LaCuSn (space group P63/mmc); r2SCAN + SOC (remark: The undoped crystal's own electrons and holes change the coefficient by 10 μV/K or more up to 10²⁰ per cm³ at 300 K, up to 10²¹ at 600 K and up to 10²¹ at 900 K, and the second set's often at heavier doping and lower temperature too. Those values, of which some even have their sign reversed, hang on the overlap, and on giving electrons and holes the same relaxation time. r2SCAN can close a real gap. HSE06 gives these bands no gap); thermoelectric power of the undoped crystal at 300 K: -12 μV K⁻¹; thermoelectric power of the undoped crystal at 600 K: -20 μV K⁻¹; thermoelectric power of the undoped crystal at 900 K: -23 μV K⁻¹
K2MgU2Se6 (space group C2/m); r2SCAN+rVV10; EFG Vzz (K): -1.51 ×10²¹ V/m²; K quadrupolar asymmetry parameter ηQ: 0.06; magnitude of the K quadrupole coupling constant: 2.21 MHz; max. NQR freq. (K): 1.10 MHz; EFG Vzz (Mg): -0.33 ×10²¹ V/m²; Mg quadrupolar asymmetry parameter ηQ: 0.22